Task: estimate the r²SCANh+SOC result for trigonal CaZrP2O8 (space group P-3m1).
Answer: conventional cell volume 157.4 Å³ and number of atoms in the cell 12

Task: estimate the TPSSh result for orthorhombic Li3SbSe2S2 (space group Fmm2).
Answer: cell volume (Z = 4) 748.3 Å³

Task: estimate the PBEsol result for Cs2Tl2Te2S (space group P-1).
Answer: unit-cell volume 282.4 Å³, number of formula units Z 1 and volume per atom 40.35 Å³

Task: estimate the r2SCAN result for orthorhombic MgHg5Zn2 (space group Amm2).
Answer: cell volume V (16 atoms) 349.1 Å³

Task: estimate the r2SCAN result for Na5Sr3 (space group P4/mmm).
Answer: unit cell volume 359.1 Å³, number of atoms in the cell 8 and volume per atom 44.89 Å³

Task: estimate the r2SCAN result for SrHgO2 (space group R-3m).
Answer: volume of the conventional unit cell (hexagonal axes) 242.5 Å³, number of formula units Z 3 and volume per atom 20.21 Å³

Task: estimate the PET-OMat-S (machine-learned potential) result for SnGe2SiO8 (space group C2/m).
Answer: conventional cell volume 238.9 Å³ and number of atoms in the cell 24

Task: estimate the HSE12s result for HfTiPd2W2 (space group Imm2).
Answer: unit cell volume 202.9 Å³ and number of formula units Z 2

Task: estimate the MEAM (force field) result for CoPd (space group P-6m2).
Answer: unit cell volume 104.5 Å³ and number of atoms in the cell 8

Q: What does r²SCAN+rVV10 give for orthorhombic GeS?
A: The volume of the unit cell (8 atoms) is 168.6 Å³.

Q: What does r2SCAN give for orthorhombic K2Zr2O5 (space group Pnna)?
A: The unit cell volume is 551.5 Å³, the number of formula units Z is 4 and the volume per atom is 15.32 Å³.

Task: estimate the r²SCAN+D4 result for Bi2IBr (space group C2/m).
Answer: cell volume 622.9 Å³ and number of formula units Z 4

Q: What does r2SCAN give for rhombohedral K4CdP2 (space group R-3m)?
A: The unit cell volume (hexagonal axes) is 757.8 Å³ and the number of formula units Z is 3.

Task: estimate the r²SCAN+U result for tetragonal ZrVO4 (space group I4_1/a).
Answer: cell volume (Z = 4) 256.1 Å³

Q: What does EAM (force field) give for trigonal Ta2W (space group P-3m1)?
A: The unit cell volume is 51.61 Å³ and the number of formula units Z is 1.

Q: What does PBEsol give for trigonal HfTa2C3 (space group P-3m1)?
A: The cell volume (Z = 1) is 67.99 Å³.